* BaO11Ta4 (#155): r2SCAN Ta–O nearest-neighbor distance 1.95 Å, Ba–O nearest-neighbor distance 2.64 Å
* WMnCoIr (Pmmm): r2SCAN Co–Ir nearest-neighbor distance 2.63 Å, W–Mn nearest-neighbor distance 2.63 Å
* InMg2Sc (#123): r2SCAN nearest-neighbour Mg–Mg distance 3.09 Å, Sc–In nearest-neighbor distance 3.09 Å
* IrLaPtSi2 (#129): r2SCAN Ir–Si nearest-neighbor distance 2.45 Å, Pt–Si nearest-neighbor distance 2.45 Å, La–Pt nearest-neighbor distance 3.22 Å
* YAsS3 (Ama2): r²SCAN+rVV10 As–S nearest-neighbor distance 2.26 Å, Y–S nearest-neighbor distance 2.73 Å
* Er4Co3Ga16 (P4/mmm): r2SCAN Co–Ga nearest-neighbor distance 2.36 Å, nearest-neighbour Ga–Ga distance 2.53 Å, Er–Ga nearest-neighbor distance 2.95 Å
* Bi2SbTe6Tl3 (#12): r²SCAN+rVV10 Sb–Te nearest-neighbor distance 3.09 Å, Bi–Te nearest-neighbor distance 3.15 Å, Tl–Te nearest-neighbor distance 3.36 Å
* Cl6Cs2GaNa (#164): r²SCAN+rVV10 Ga–Cl nearest-neighbor distance 2.39 Å, Na–Cl nearest-neighbor distance 2.68 Å, Cs–Cl nearest-neighbor distance 3.58 Å